1. monoclinic Cu2Ga2SeS3 [C2, monoclinic], missing selenium atom: r2SCAN with HSE06 band edges (2+/0) CTL above the VBM 0.21 eV, (2+/0) CTL below the CBM 1.72 eV, (0/1-) CTL above the VBM 1.52 eV, (0/1-) CTL below the CBM 0.41 eV, (1-/2-) CTL above the VBM 1.70 eV, (1-/2-) CTL below the CBM 0.23 eV
2. tetragonal HgCd3Te4 [P-4m2, tetragonal], cadmium self-interstitial: HSE06 (2+/1+) CTL above the VBM 1.09 eV, (2+/1+) CTL below the CBM 0.03 eV, (1+/0) CTL above the VBM 1.11 eV, (1+/0) CTL below the CBM 0.00 eV
3. orthorhombic BaSO4 (barium sulphate) [Pnma, orthorhombic], yttrium-on-barium substitution: HSE06 (1+/1-) CTL above the VBM 5.06 eV, (1+/1-) CTL below the CBM 3.06 eV, (1-/3-) CTL above the VBM 5.99 eV, (1-/3-) CTL below the CBM 2.13 eV
4. InAsSe3 [C2/m], F on Se's site, site 4i at 0.32 0 0.41: HSE06 (1+/0) CTL above the VBM 0.83 eV, (1+/0) CTL below the CBM 0.05 eV
5. monoclinic AgAlSeS [Cc, monoclinic], sulfur antisite on the aluminum site: HSE06 (2-/3-) CTL above the VBM 2.19 eV, (2-/3-) CTL below the CBM 0.49 eV
6. alpha-quartz silicon dioxide, hydrogen at an interstitial site next to a phosphorus-on-silicon substitution: HSE06 (remark: the host may rearrange around P_Si–H_i(-2)) (0/2-) CTL above the VBM 7.09 eV
7. rhombohedral Bi6TeO12 [R-3, rhombohedral], oxygen self-interstitial: r2SCAN+rVV10 with HSE06 band edges (remark: further charges may be stable) (2+/0) CTL above the VBM 0.42 eV, (2+/0) CTL below the CBM 3.11 eV, (0/2-) CTL above the VBM 1.00 eV, (0/2-) CTL below the CBM 2.52 eV
8. orthorhombic TbErAg2Se4 [Cmm2, orthorhombic], zirconium-on-terbium substitution: DD-RSH-CAM (remark: further charges may be stable; 4f levels left out) (1+/0) CTL above the VBM 1.31 eV, (1+/0) CTL below the CBM 0.75 eV, (0/1-) CTL above the VBM 2.05 eV, (0/1-) CTL below the CBM 0.01 eV
9. Hf3SnO8 [P2], interstitial Hf: DD-RSH-CAM (4+/2+) CTL above the VBM 3.76 eV, (4+/2+) CTL below the CBM 3.04 eV
10. tetragonal Ag2CdSiTe4 [I-42m, tetragonal], indium-on-cadmium substitution: HSE06 (1+/0) CTL above the VBM 1.07 eV, (1+/0) CTL below the CBM 0.04 eV
11. wittichenite BiCu3S3, magnesium-on-copper substitution, site 4a at 0.06 0.17 0.6: HSE06 (1+/1-) CTL above the VBM 1.47 eV, (1+/1-) CTL below the CBM 0.23 eV
12. tetragonal MgCd2ZnTe4 [I-4, tetragonal], aluminum-on-zinc substitution: HSE06 (1+/0) CTL above the VBM 2.12 eV, (1+/0) CTL below the CBM 0.02 eV
13. rhombohedral GeAs2Te4 [R-3m, rhombohedral], missing arsenic atom: r2SCAN+rVV10 with HSE06 band edges (0/1-) CTL above the VBM 0.00 eV, (0/1-) CTL below the CBM 0.45 eV, (1-/2-) CTL above the VBM 0.00 eV, (1-/2-) CTL below the CBM 0.44 eV, (2-/3-) CTL above the VBM 0.01 eV, (2-/3-) CTL below the CBM 0.44 eV
14. orthorhombic SrLaAgSe2S [Cmcm, orthorhombic], yttrium-on-strontium substitution: DD-RSH-CAM (1+/0) CTL above the VBM 2.51 eV, (1+/0) CTL below the CBM 0.05 eV
15. monoclinic Zn2Sn2As3P [C2, monoclinic], missing phosphorus atom: HSE06 (1+/0) CTL above the VBM 0.36 eV, (1+/0) CTL below the CBM 0.61 eV, (0/1-) CTL above the VBM 0.62 eV, (0/1-) CTL below the CBM 0.35 eV
16. B1 scandium mononitride, magnesium-on-scandium substitution: DD-RSH-CAM (0/1-) CTL above the VBM 0.00 eV, (0/1-) CTL below the CBM 0.95 eV
17. orthorhombic BeSnAsP [I212121, orthorhombic], aluminum-on-tin substitution: HSE06 (0/1-) CTL above the VBM 0.03 eV, (0/1-) CTL below the CBM 1.35 eV
18. orthorhombic Li2GeO3 (lithium metagermanate) [Cmc21, orthorhombic], chlorine-on-oxygen substitution, site 8b at 0.15 0.18 0.4: HSE06 (1+/1-) CTL above the VBM 4.27 eV, (1+/1-) CTL below the CBM 1.40 eV
19. α-NaFeO2-type SrHfN2, missing strontium atom: r2SCAN with HSE06 band edges (4+/2-) CTL above the VBM 0.31 eV, (4+/2-) CTL below the CBM 0.88 eV
20. triclinic Rb4Th2(P2Se6)3 [P-1, triclinic], chlorine-on-selenium substitution, site 2i at 0.27 0.03 0.98: r2SCAN+rVV10 with HSE06 band edges (1+/1-) CTL above the VBM 1.13 eV, (1+/1-) CTL below the CBM 1.20 eV
21. rhombohedral MgCN2 (magnesium carbodiimide) [R-3m, rhombohedral], cerium-on-magnesium substitution: r2SCAN with HSE06 band edges (2+/1+) CTL above the VBM 0.84 eV, (2+/1+) CTL below the CBM 4.24 eV, (1-/2-) CTL above the VBM 4.93 eV, (1-/2-) CTL below the CBM 0.15 eV, (2-/3-) CTL above the VBM 5.05 eV, (2-/3-) CTL below the CBM 0.03 eV
22. glassy N57.14Si42.86, zinc at an interstitial site, mean over sites: r2SCAN (remark: the same calculation in HSE06 failed its lab check in oxides; a learned potential made the glass) (2+/1+) CTL above the VBM 1.46 eV, (1+/0) CTL above the VBM 1.49 eV, (2+/0) CTL above the VBM 1.48 eV
23. rhombohedral Sc3InS6 [R3, rhombohedral], sulfur antisite on the indium site: HSE06 (1+/0) CTL above the VBM 0.97 eV, (1+/0) CTL below the CBM 1.43 eV, (0/1-) CTL above the VBM 0.98 eV, (0/1-) CTL below the CBM 1.42 eV
24. thortveitite-type scandium digermanate, missing oxygen atom, site 2c at 0 0 0.5: HSE06 (remark: The perfect crystal gains by a distortion that a defect or a carrier set off in another calculation, so it is probably unstable at 0 K, and these numbers are for the undistorted form) (2+/0) CTL above the VBM 3.17 eV, (2+/0) CTL below the CBM 3.17 eV